DFT results

Calculations on Zn2Sn2SbAs3 in C2 with HSE06 yield a calculated band gap E_g of 0.52 eV.
Calculations on Fe3Ni3Pt2 in Pmmm with r2SCAN yield a calculated band gap E_g of 0.00 eV.
Calculations on Fe4CoIr7 in P-3m1 with HSE06 yield a calculated band gap E_g of 0.00 eV.
Calculations on Nb4W in I4/m (ε_biax = +1.5% in the (001) plane) with HSE06 yield a calculated band gap E_g of 0.00 eV.
Calculations on PrSeBr in P21/c with HSE06 (remark: 4f levels left out) yield a calculated band gap E_g of 2.99 eV.
Calculations on RbBa2BiO in P4/mmm with HSE06 yield a calculated band gap E_g of 0.52 eV.
Calculations on YMnInTe3 in Pnma with HSE06 yield a calculated band gap E_g of 1.51 eV.
Calculations on BeGeAs2 in I-42d with HSE06 yield a calculated band gap E_g of 1.28 eV.